DFT results

Ca2InLiO4 (space group P2/m, no. 10)
functional: HSE06
calculated band gap: 4.32 eV